When Cu₃MnO₄ (Pmma) is calculated with r2SCAN, the conventional cell volume is 175.2 Å³, the number of atoms in the cell is 16 and the volume per atom is 10.95 Å³.
We ran Stillinger-Weber (force field) on Hg₂Zn₂S₃Se (P3m1) and found that its unit cell volume is 184.2 Å³ and its number of formula units Z is 1.
When RbSc₂O₃F (P2₁/m) is calculated with r2SCAN+rVV10, the volume of the conventional unit cell is 229.2 Å³ and the number of atoms in the cell is 14.
We ran r2SCAN on MgZr₂Rh₂ (Immm) and found that its conventional cell volume (10 atoms) is 183.6 Å³.
When InLuZn (P-62m) is calculated with rMS-RPBEl, the unit cell volume (Z = 3) is 190.9 Å³.
We ran SG4 on Ti₅Ru (Cmmm) and found that its unit cell volume is 189.4 Å³, its number of atoms in the cell is 12 and its volume per atom is 15.79 Å³.
When Co₅Pd₂ (C2/m) is calculated with EAM (force field), the volume of the conventional unit cell is 173.0 Å³, the number of atoms in the cell is 14 and the volume per atom is 12.36 Å³.
When CSe2 (P42/mnm) is calculated with rVV10, the unit-cell volume (6 atoms) is 176.4 Å³.
We ran r2SCAN on Cs₂HfTe₃ (Cmcm) and found that its unit-cell volume (Z = 4) is 1094 Å³.
We ran r2SCAN on Nb2C (Pnma) and found that its unit-cell volume is 168.7 Å³ and its number of formula units Z is 4.
When WMoRhAl₉ (P312) is calculated with r2SCAN+SOC, the unit cell volume (12 atoms) is 178.7 Å³.
When Co₂C (Pnnm) is calculated with SevenNet-l3i5 (machine-learned potential), the cell volume V is 54.87 Å³ and the number of atoms in the cell is 6.
We ran r2SCAN on Ca₄ZnSi₇ (Fmm2) and found that its cell volume (Z = 4) is 983.0 Å³.
When HgPSe₃ (C2/c) is calculated with PBE+D3(BJ), the volume of the unit cell is 996.3 Å³, the number of formula units Z is 8 and the volume per atom is 24.91 Å³.
When BaTa₂Se₅S (Cm) is calculated with PET-MAD-S 1.6 (machine-learned potential), the unit cell volume is 538.8 Å³ and the number of atoms in the cell is 18.
We ran PBEsol on Tl2MnBrCl5 (I4mm) and found that its volume of the unit cell (18 atoms) is 449.2 Å³ and its volume per atom is 24.95 Å³.
We ran PET-MAD-S 1.6 (machine-learned potential) on InAl₃P₄ (I4/mmm) and found that its cell volume is 277.2 Å³ and its number of formula units Z is 2.
We ran r2SCAN+U on Bi₂NiMnO₆ (C2/c) and found that its cell volume V is 469.6 Å³ and its number of atoms in the cell is 40.
When pre-perovskite PbTiO3 (I4/m) is calculated with PBE, the cell volume V (40 atoms) is 610.8 Å³.
We ran r2SCAN+rVV10 on Sr₉Bi₂Te₆ (Cmc2₁) and found that its unit cell volume is 2633 Å³ and its number of formula units Z is 4.
When BaSn2S5 (Pccn) is calculated with r2SCAN, the conventional cell volume (Z = 4) is 833.0 Å³ and the volume per atom is 26.03 Å³.
When CsDyS₂ (R-3m) is calculated with r2SCAN+rVV10, the unit cell volume (hexagonal axes) is 342.0 Å³ and the number of formula units Z is 3.
We ran r2SCAN on NdRh3B2 (P6/mmm) and found that its volume of the unit cell (6 atoms) is 80.58 Å³.
We ran r2SCAN on Sc4SnAsTe2 (P2/m) and found that its unit cell volume is 194.8 Å³ and its number of formula units Z is 1.
We ran PBE+D3(BJ) on SnZnO₂ (P4/nmm) and found that its conventional cell volume is 118.7 Å³ and its number of atoms in the cell is 8.
When IrNi₂Cu (I4/mmm) is calculated with MACE-MPA-0 (machine-learned potential), the conventional cell volume is 389.7 Å³, the number of formula units Z is 8 and the volume per atom is 12.18 Å³.
We ran r2SCAN+rVV10 on Er(OH)₂Cl (P2₁/m) and found that its cell volume V (12 atoms) is 136.1 Å³ and its volume per atom is 11.34 Å³.
We ran SevenNet-l3i5 (machine-learned potential) on Rh₂ZnIn₂ (P4/mbm) and found that its unit cell volume is 178.5 Å³, its number of atoms in the cell is 10 and its volume per atom is 17.85 Å³.
We ran r2SCAN on Ti₄Pt₂B₉ (P3m1) and found that its volume of the conventional unit cell is 285.3 Å³ and its number of atoms in the cell is 30.
We ran r2SCAN on CoPt (Pmma) and found that its cell volume (Z = 2) is 53.44 Å³.
We ran r2SCAN on SrMgIn₂O₅ (P-6m2) and found that its conventional cell volume is 117.2 Å³, its number of atoms in the cell is 9 and its volume per atom is 13.02 Å³.
We ran r2SCAN on ScZr₂C₃ (P-3m1) and found that its volume of the conventional unit cell (6 atoms) is 78.00 Å³ and its volume per atom is 13.00 Å³.